Calculations on tetragonal AgCuAl2Se4 (I-42m) with DFT (LDA) yield a conventional cell volume of 354.3 Å³ and a number of atoms in the cell of 16.
Calculations on PtIrBr7 (R-3) with r2SCAN+rVV10 yield a conventional cell volume (hexagonal axes, Z = 18) of 4374 Å³.
Calculations on MgHgZnS3 (Cm) with DFT-r2SCAN yield a conventional cell volume of 270.8 Å³ and a number of atoms in the cell of 12.
With DFT-r2SCAN, we obtain for orthorhombic Pd2P (Pnma) a conventional cell volume (12 atoms) of 175.2 Å³.
Calculations on monoclinic SBN50 (P2/m) with PBE0-1/3 yield a conventional cell volume of 241.5 Å³ and a number of atoms in the cell of 18.
With CHGNet 0.3.0 (machine-learned potential), we obtain for beta-Sn3N4 (P63/m) a conventional cell volume of 243.9 Å³ and a number of formula units Z of 2.
With r2SCAN+rVV10, we obtain for CoIn3 (P42/mnm) a conventional cell volume (Z = 4) of 322.7 Å³.
With DFT-PBEsol, we obtain for tetragonal W3Fe5 (P4/mmm) a conventional cell volume (8 atoms) of 100.8 Å³.
Calculations on Ru3Be (P4/nmm) with DFT-r2SCAN yield a conventional cell volume (8 atoms) of 96.88 Å³.
With optB86b-vdW, we obtain for trigonal GeAs4Te7 (P3m1) a conventional cell volume (Z = 1) of 328.6 Å³.
Calculations on trigonal Ti3Ru3C2N4 (P3m1) with DFT-PBEsol yield a conventional cell volume (12 atoms) of 117.8 Å³.
Calculations on tetragonal SrMgLaIn (P4mm) with optB88-vdW yield a conventional cell volume of 130.3 Å³ and a number of formula units Z of 1.